Compound & Space group & Method & Result \\
\hline
tetragonal LiYAsH & P4/nmm & r2SCAN+SOC & valence split off energy 0.25 eV; valence spin splitting 0.00 meV; valence spin splitting coefficient α 0.00 eV Å; conduction spin splitting 0.00 meV; conduction spin splitting coefficient α 0.00 eV Å \\
Ra2SeS & R-3m & r2SCAN+SOC & valence split off energy 0.40 eV; valence spin splitting 0.00 meV; valence spin splitting coefficient α 0.00 eV Å; conduction spin splitting 0.00 meV; conduction spin splitting coefficient α 0.00 eV Å \\
CsScSe2 & R-3m & r2SCAN+SOC & valence split off energy 0.42 eV; valence spin splitting 0.00 meV; valence spin splitting coefficient α 0.00 eV Å; conduction spin splitting 0.00 meV; conduction spin splitting coefficient α 0.00 eV Å \\
cubic Li$_4$FeH$_6$ & Im-3m & r2SCAN+SOC & valence split off energy 0.077 eV; valence spin splitting 0.00 meV; valence spin splitting coefficient α 0.00 eV Å; conduction spin splitting 0.00 meV; conduction spin splitting coefficient α 0.00 eV Å \\
tetragonal Cu2MgSiTe4 & #121 & r2SCAN+SOC & valence split off energy 0.48 eV; valence spin splitting 0.00 meV; conduction spin splitting 5 meV; conduction spin splitting coefficient α 0.24 eV Å \\
LaZn3As3 & R-3 & r2SCAN+SOC & valence split off energy 0.25 eV; valence spin splitting 0.00 meV; valence spin splitting coefficient α 0.00 eV Å; conduction spin splitting 0.00 meV; conduction spin splitting coefficient α 0.00 eV Å \\
cubic ScAuGe & F-43m & r2SCAN+SOC & valence split off energy 0.67 eV; valence spin splitting 0.00 meV; conduction spin splitting 0.00 meV; conduction spin splitting coefficient α 0.15 eV Å \\
K2BaSiTe4 & I-42m & r2SCAN+SOC & valence split off energy 0.42 eV; valence spin splitting 6 meV; valence spin splitting coefficient α 0.21 eV Å; conduction spin splitting 0.00 meV; conduction spin splitting coefficient α 0.05 eV Å \\
triclinic ordered Ge$_{0.3125}$Si$_{0.6875}$ & P1 & r2SCAN+SOC & valence split off energy 0.13 eV; valence spin splitting 0.00 meV; conduction spin splitting 0.00 meV \\